We ran r²SCAN+rVV10 on C34H24F6MnN4O8 [P-1] and found that its V/N is 9.6 Å³ per atom. We ran r²SCAN+U on NiSb3(PO4)6 [R3] and found that its compression modulus is 72 GPa. We ran r²SCAN+rVV10 on CaSb4Te4 [P-3m1] and found that its ρ is 5.91 g/cc, its formation energy ΔE_cp relative to the most competing phases is 46 meV atom⁻¹, its cohesion energy is 3.06 eV per atom and its DOS(E_F) is 0.01 per eV per atom. When Zn6ZrO8 [Fm-3m] is calculated with vdW-DF2, the average electron effective mass is 0.18 mₑ. When C16H18N2O9 [P1] is calculated with r²SCAN+rVV10, the bulk modulus divided by modulus of rigidity is 2.34, the P-wave velocity V_P is 4.12 km/s, the transverse sound velocity is 2.15 km/s, the average elastic wave velocity v_m is 2.40 km/s, the Debye temperature T_D is 346 K and the minimum phonon thermal conductivity is 1.1 W/mK. We ran r2SCAN on Sr4HfN4 [P-1] and found that its V/N is 19.5 Å³ per atom. When Bi2SeS2 [Immm] is calculated with r²SCAN+SOC (remark: The undoped crystal's own electrons and holes change the coefficient by 10 μV/K or more up to 10¹⁹ per cm³ at 600 K and up to 10²⁰ at 900 K, and the second set's often at heavier doping and lower temperature too. Those values, of which some even have their sign reversed, hang on the gap, and on giving electrons and holes the same relaxation time. r2SCAN usually makes a gap too narrow. HSE06 gives these bands a gap of 0.41 eV), the Seebeck coefficient S of the undoped material at 300 K is 8 uV/K, the Seebeck coefficient S of the undoped material at 600 K is -43 uV/K and the Seebeck coefficient S of the undoped material at 900 K is -69 uV/K. When rock-salt SnSe (uniaxially strained by -3% along [111]) is calculated with HSE06, the calculated band-gap energy is 0.00 eV. As measured, unstrained SnSe (orthorhombic distorted rock salt) has a band gap of 0.9 eV (300 K, indirect).